DFT results

AuGeTeO6 (C2/c)
functional: r²SCAN
largest on-site spin moment (sphere-integrated): 0.49 μB
energy difference E_non-AM − EAM between the most stable non-altermagnetic and altermagnetic orders: -3.3 meV per magnetic atom

CaV(PO4)2 (C2/m)
functional: r2SCAN+U
largest on-site spin moment (sphere-integrated): 0.81 μB

CaLa3Co intermetallic (Pm-3m)
functional: r²SCAN
largest on-site spin moment (sphere-integrated): 0.77 μB

Cu(BF4)F (C2/c)
functional: r2SCAN+U
largest on-site spin moment (sphere-integrated): 0.80 μB
average spin splitting in the highest 1 eV of occupied states: 0.047 eV
avg. spin splitting (CBM to CBM + 1 eV): 0.036 eV
energy difference E_non-AM − EAM between the most stable non-altermagnetic and altermagnetic orders: -0.2 meV per magnetic atom

Tl3La2NpSe6 (C2/m)
functional: r2SCAN+rVV10
largest on-site spin moment (sphere-integrated): 3.71 μB

MoCr2Pd9 intermetallic (P4/mmm)
functional: r²SCAN
largest on-site spin moment (sphere-integrated): 3.46 μB

MnAl2O4 spinel
functional: r2SCAN+U
largest on-site spin moment (sphere-integrated): 4.01 μB
experiment: ordered moment 3.91 μB (cubic, for Mn, 4.2 K)

thallium zinc manganese fluoride Tl2ZnMnF6 (Fm-3m)
functional: r2SCAN+U
largest on-site spin moment (sphere-integrated): 4.28 μB

cerium nickel rhodium arsenide CeNiRhAs2 (P4/nmm)
functional: r²SCAN
largest on-site spin moment (sphere-integrated): 0.87 μB

barium scandium plutonium oxide Ba4ScPu3O12 (C2/m)
functional: r2SCAN+U
largest on-site spin moment (sphere-integrated): 3.49 μB

Ni(NO3)2 (Pmn21)
functional: r2SCAN+U
largest on-site spin moment (sphere-integrated): 1.69 μB
energy difference E_non-AM − EAM between the most stable non-altermagnetic and altermagnetic orders: -3.9 meV per magnetic atom

ScVPt6 (P4/mmm)
functional: r²SCAN
largest on-site spin moment (sphere-integrated): 1.43 μB

FePd3Zn2 intermetallic (P4/mmm)
functional: r²SCAN
largest on-site spin moment (sphere-integrated): 3.36 μB

Cs2CrCl5 (P4/mmm)
functional: r2SCAN+U+rVV10
largest on-site spin moment (sphere-integrated): 2.73 μB

barium iron germanide BaFeGe3 (I4mm)
functional: r²SCAN
largest on-site spin moment (sphere-integrated): 2.50 μB

barium iron sulfide Ba6Fe8S15 (I4/m)
functional: r²SCAN
largest on-site spin moment (sphere-integrated): 3.31 μB
energy difference E_non-AM − EAM between the most stable non-altermagnetic and altermagnetic orders: -5.1 meV per magnetic atom

RhS2O6F2 (P-1)
functional: r2SCAN+rVV10
largest on-site spin moment (sphere-integrated): 0.71 μB